Calculated properties

[r2SCAN+DMFT at 600 K] NiAlO2 (P21/m), double counting: following, bands: r2scan, kelvin: 600: relative contribution of one type of magnetic ion to the states at the poorer band edge (DMFT) = 0.00 %